Compound	Symmetry	System	Theory	Result
Mn2 Sc1 Si2 Y1	P4mm, #99	-	r²SCAN	E_hull 33 meV atom⁻¹; cohesive energy per atom 4.63 eV per atom; DOS at EF 0.54 per eV per atom; band value of the electronic specific heat coefficient 7.62 mJ/(mol K²); D_calc 4.60 g cm⁻³
C3 Ga3 Ta4 Zr2	C2/c, #15	-	r²SCAN	E_hull 0.0 meV atom⁻¹; cohesive energy per atom 6.93 eV per atom; DOS at EF 0.28 per eV per atom; band value of the electronic specific heat coefficient 7.9 mJ/(mol K²); D_calc 10.69 g cm⁻³; formation energy E_f calculated with spin–orbit coupling (SOC) -0.718 eV per atom
B4 La1 Ru4	P4₂/n, #86	-	r²SCAN	E_hull 10 meV atom⁻¹; cohesive energy per atom 6.51 eV per atom; DOS at EF 0.72 per eV per atom; band value of the electronic specific heat coefficient 15.30 mJ/(mol K²); D_calc 8.54 g cm⁻³
Co1 Ge1 Y1	Pnma, #62	-	r²SCAN	mass-specific heat capacity at 300 K 0.332 kJ/(kg K); electronic specific heat Cel 0.9 J/(mol K)
Y2Pt9Cu	P4/mmm	-	r²SCAN	E_hull 32 meV atom⁻¹; cohesive energy per atom 5.99 eV per atom; DOS at EF 0.88 per eV per atom; band value of the electronic specific heat coefficient 24.8 mJ/(mol K²); D_calc 16.96 g cm⁻³; formation energy E_f calculated with spin–orbit coupling (SOC) -0.686 eV per atom
Ni6 Sc4 Ti1 V1	C2/m, #12	on the lattice of Sc4TiVPd6	PBEsol+DMFT	electronic heat capacity coefficient 36.31 mJ/(mol K²)
Co5 Rh1	Amm2, #38	-	r²SCAN	E_hull 45 meV atom⁻¹; cohesive energy per atom 4.81 eV per atom; DOS at EF 0.75 per eV per atom; band value of the electronic specific heat coefficient 10.68 mJ/(mol K²); D_calc 9.70 g cm⁻³
CdAs2O6	P-31m	-	r²SCAN	S_vib at 50 K 9.0 J/(mol K); S_vib at 100 K 34.2 J/(mol K); S_vib at 200 K 91.8 J/(mol K); S_vib at 298 K 145.8 J/(mol K); S_vib at 600 K 273.6 J/(mol K); S_vib at 1000 K 380.7 J/(mol K)